DFT results

Within r2SCAN+rVV10, monoclinic C3H3CuN2 (P2_1/c) is found to have a bulk modulus B0 of 15 GPa. S on the As site in monoclinic AuAsOS (P2_1) (site 2a at 0.03 0.75 0.59) was studied in r2SCAN with HSE06 band edges, where its trap level Et − Ev (0/+) equals 1.43 eV, its trap depth Ec − Et (0/+) equals 1.44 eV, its trap level Et − Ev (−/0) equals 1.81 eV and its trap depth Ec − Et (−/0) equals 1.06 eV. Within r2SCAN+U, trigonal RbMo(SO4)2 (P-3) is found to have an E_above_hull of 0.0 meV per atom and a density ρ of 3.50 g cm⁻³. Within r2SCAN+rVV10, RbTl2TaSe4 (I-42m) is found to have an E_above_hull of 6 meV per atom, an E_coh of 3.98 eV atom⁻¹, a density ρ of 6.48 g cm⁻³ and an E_form (SOC) of -0.861 eV atom⁻¹. tetragonal Ti4WCu3 (P4/mmm) was studied in DFT-PBEsol, where its magnetic moment per atom equals 0.23 μ_B/atom. orthorhombic AcMg2TaN4 (Pmn2_1) was studied in DFT-r2SCAN, where its electron effective mass mn* (density of states) equals 0.48 mₑ, its effective DOS Nc (T = 300 K) equals 8.4e+18 cm⁻³, its E_CB2 − E_CB1 equals 0.90 eV, its effective mass of a hole (m*h) equals 1.6 mₑ, its hole density-of-states effective mass equals 3.8 mₑ and its effective density of states in the valence band at 300 K equals 1.9e+20 cm⁻³. La2Pd6Si (R-3m) was studied in DFT-r2SCAN, where its zz component of the La electric-field-gradient tensor in its principal axis system equals -1.40 ×10²¹ V/m², its asymmetry parameter of the electric field gradient at La equals 0.00, its magnitude of CQ(La) equals 6.98 MHz, its maximum lanthanum nuclear quadrupole resonance (NQR) frequency equals 1.50 MHz, its zz component of the Pd electric-field-gradient tensor in its principal axis system equals 9.97 ×10²¹ V/m² and its asymmetry parameter of the electric field gradient at Pd equals 0.91. tetragonal CuMg30CrO32 (P4/mmm) was studied in r2SCAN+U, where its E_above_hull equals 23 meV per atom and its density ρ equals 3.78 g cm⁻³. monoclinic Ge2V2O7 (C2/c) was studied in r2SCAN+U, where its bulk-to-shear modulus ratio equals 2.27, its speed of longitudinal sound waves equals 6.12 km s⁻¹, its sound velocity vT (shear mode) equals 3.22 km s⁻¹, its average sound speed v_avg equals 3.61 km s⁻¹, its T_Debye equals 460 K and its minimum lattice thermal conductivity κ_min equals 1.3 W m⁻¹ K⁻¹. tetragonal Hf2Pt2GaBi (I-42d) was studied in DFT-r2SCAN, where its ab-plane effective electron mass equals 0.63 mₑ and its effective mass of electrons along the crystallographic c axis equals 1.2 mₑ. Within PET-MAD-S 1.6 (machine-learned potential), tetragonal GaBSi4Sb2 (I-4) is found to have a Hill shear modulus of 50.52 GPa, a Young's modulus (Voigt–Reuss–Hill average) of 125.3 GPa, an elastic stiffness c11 of 128.8 GPa, an elastic stiffness c12 of 54.85 GPa, an elastic stiffness c13 of 56.41 GPa and an elastic stiffness c33 of 129.6 GPa. Within HISS, a (10-10)-oriented hexagonal YPt2Sn surface (P6_3/mmc) (11.7 Å film) is found to have a calculated Eg of 0.00 eV. Within rev-vdW-DF2, SrCa4CdTe6 (C2/m) is found to have a lowest zone-center optical phonon frequency (negative if imaginary) of 33.01 cm-1. GdScO3(110) [Pnma] on a MoS2(0001) [P6_3/mmc] substrate was studied in r2SCAN+rVV10, where its work of separation equals 0.420 J m-2, its shortest interfacial contact distance equals 2.98 Å and its interface dipole equals -0.417 eV. Within DFT-r2SCAN, orthorhombic ZrTiMo14 (Cmmm) is found to have an interband contribution to ε2 at 3 eV of 23 and an interband contribution to ε2 at 5 eV of 17. Within DFT-PBEsol, a (10-10)-oriented C14 MgIr2 surface is found to have a surface energy of 2.06 J m-2.